r2SCAN meta-GGA predicts that ZrTi3Mo2 in P4/mmm has a colour CIELAB (L*) of 80, a colour CIELAB (a*) of 1, a colour CIELAB (b*) of 3 and a colour CIELAB (C*) of 3.
r2SCAN+rVV10 predicts that AgAu2GaTe4 in I-42m has a colour CIELAB (L*) of 50, a colour CIELAB (a*) of -7, a colour CIELAB (b*) of -9 and a colour CIELAB (C*) of 11.
r2SCAN+rVV10 gives Br4CClSc4 in C2/m a colour CIELAB (L*) of 57, a colour CIELAB (a*) of 5, a colour CIELAB (b*) of 20 and a colour CIELAB (C*) of 20.
r2SCAN meta-GGA gives Ag3Au5 in Cmmm a colour CIELAB (L*) of 92, a colour CIELAB (a*) of 0.00, a colour CIELAB (b*) of 38 and a colour CIELAB (C*) of 38.
r2SCAN meta-GGA gives Bi2Ge2PdPt7 in I4/mmm a colour CIELAB (L*) of 85, a colour CIELAB (a*) of 0.00, a colour CIELAB (b*) of 4 and a colour CIELAB (C*) of 4.
r2SCAN+rVV10 gives Ba3Ag4Bi4 in Immm a colour CIELAB (L*) of 76, a colour CIELAB (a*) of -2, a colour CIELAB (b*) of -1 and a colour CIELAB (C*) of 2.
r2SCAN meta-GGA predicts that Ca2Cu3Rh in R-3m has a colour CIELAB (L*) of 83, a colour CIELAB (a*) of 0.00, a colour CIELAB (b*) of 3 and a colour CIELAB (C*) of 3.
r2SCAN meta-GGA predicts that PuS in R-3m has a colour CIELAB (L*) of 75, a colour CIELAB (a*) of 5, a colour CIELAB (b*) of 22 and a colour CIELAB (C*) of 23.
r2SCAN meta-GGA gives AlOTi3 in Pm-3m a colour CIELAB (L*) of 80, a colour CIELAB (a*) of -5, a colour CIELAB (b*) of 2 and a colour CIELAB (C*) of 5.
r2SCAN meta-GGA gives MnPt2 in Cmcm a colour CIELAB (L*) of 83, a colour CIELAB (a*) of -1, a colour CIELAB (b*) of 0.00 and a colour CIELAB (C*) of 1.
r2SCAN meta-GGA predicts that CoIn5Sm in P4/mmm has a colour CIELAB (L*) of 83, a colour CIELAB (a*) of -2, a colour CIELAB (b*) of 0.00 and a colour CIELAB (C*) of 2.
r2SCAN meta-GGA predicts that Si2SrZn2 in P4/nmm has a colour CIELAB (L*) of 74, a colour CIELAB (a*) of -1, a colour CIELAB (b*) of -8 and a colour CIELAB (C*) of 8.
r2SCAN meta-GGA predicts that Al2Pt8Zn in C2/m has a colour CIELAB (L*) of 83, a colour CIELAB (a*) of 0.00, a colour CIELAB (b*) of 4 and a colour CIELAB (C*) of 4.
r2SCAN meta-GGA gives CuGa2Sc3 in P4/mmm a colour CIELAB (L*) of 78, a colour CIELAB (a*) of 2, a colour CIELAB (b*) of 1 and a colour CIELAB (C*) of 2.
r2SCAN+rVV10 gives NNiSe in P21/c a colour CIELAB (L*) of 73, a colour CIELAB (a*) of -1, a colour CIELAB (b*) of 12 and a colour CIELAB (C*) of 12.
r2SCAN meta-GGA predicts that AgCaGa2Zn in I-4m2 has a colour CIELAB (L*) of 79, a colour CIELAB (a*) of 6, a colour CIELAB (b*) of 3 and a colour CIELAB (C*) of 7.
r2SCAN meta-GGA predicts that Co3Si2Ti2 in R3m has a colour CIELAB (L*) of 77, a colour CIELAB (a*) of 1, a colour CIELAB (b*) of -3 and a colour CIELAB (C*) of 3.
r2SCAN meta-GGA gives Co2Sb3Te in Pm a colour CIELAB (L*) of 77, a colour CIELAB (a*) of 0.00, a colour CIELAB (b*) of -2 and a colour CIELAB (C*) of 2.
r2SCAN meta-GGA gives PtZn5 in C2/m a colour CIELAB (L*) of 87, a colour CIELAB (a*) of -2, a colour CIELAB (b*) of 4 and a colour CIELAB (C*) of 5.
r2SCAN meta-GGA predicts that Ba2ScRhO6 in Fm-3m has a colour CIELAB (L*) of 41, a colour CIELAB (a*) of 24, a colour CIELAB (b*) of 0.00 and a colour CIELAB (C*) of 24.
r2SCAN+U gives O2SbV in C2/m a colour CIELAB (L*) of 84, a colour CIELAB (a*) of -1, a colour CIELAB (b*) of 4 and a colour CIELAB (C*) of 4.
r2SCAN meta-GGA gives CoCrN2 in R3m a colour CIELAB (L*) of 76, a colour CIELAB (a*) of 0.00, a colour CIELAB (b*) of 3 and a colour CIELAB (C*) of 3.
r2SCAN meta-GGA gives Ca3Si2Zn4 in C2/m a colour CIELAB (L*) of 80, a colour CIELAB (a*) of 0.00, a colour CIELAB (b*) of 8 and a colour CIELAB (C*) of 8.
r2SCAN+rVV10 predicts that Bi6In12Mg in R-3m has a colour CIELAB (L*) of 90, a colour CIELAB (a*) of 0.00, a colour CIELAB (b*) of 2 and a colour CIELAB (C*) of 2.
r2SCAN meta-GGA predicts that PdRh3V2 in Cmmm has a colour CIELAB (L*) of 87, a colour CIELAB (a*) of 1, a colour CIELAB (b*) of 0.00 and a colour CIELAB (C*) of 1.
r2SCAN meta-GGA gives CaGaIrSn in Cmc21 a colour CIELAB (L*) of 74, a colour CIELAB (a*) of 6, a colour CIELAB (b*) of 5 and a colour CIELAB (C*) of 8.
r2SCAN meta-GGA gives Al2Cu8Ga in C2/m a colour CIELAB (L*) of 81, a colour CIELAB (a*) of 7, a colour CIELAB (b*) of 2 and a colour CIELAB (C*) of 7.
r2SCAN meta-GGA gives CuGe4La2Ni3 in P-4m2 a colour CIELAB (L*) of 72, a colour CIELAB (a*) of -2, a colour CIELAB (b*) of 4 and a colour CIELAB (C*) of 4.
r2SCAN meta-GGA gives AgAuCaSr in F-43m a colour CIELAB (L*) of 71, a colour CIELAB (a*) of -2, a colour CIELAB (b*) of -11 and a colour CIELAB (C*) of 11.
r2SCAN meta-GGA gives IrMg6Pt5 in P2/m a colour CIELAB (L*) of 84, a colour CIELAB (a*) of 1, a colour CIELAB (b*) of 3 and a colour CIELAB (C*) of 3.
r2SCAN meta-GGA predicts that Sc4MnGa3 in R-3m has a colour CIELAB (L*) of 76, a colour CIELAB (a*) of 0.00, a colour CIELAB (b*) of 0.00 and a colour CIELAB (C*) of 0.00.
r2SCAN+rVV10 predicts that RaHfAs2 in R-3m has a colour CIELAB (L*) of 68, a colour CIELAB (a*) of -2, a colour CIELAB (b*) of 12 and a colour CIELAB (C*) of 12.